Compound; Symmetry; Case; Functional; Remark; Midgap formation energy [eV]
Dy2O3; Ia-3; S on O's site, in the growth that favours it most; r2SCAN with HSE06 band edges; further charges may be stable; 2.25
zircon-type VLuO₄; I4₁/amd; N atom occupying an O lattice site, Δμ at the growth limit of lowest defect ΔHf; r2SCAN with HSE06 band edges; -; 3.02